Calculated properties

We ran SG4 on rhombohedral Ag8In3Bi in R3m and found that its formation energy is 0.0 eV per atom.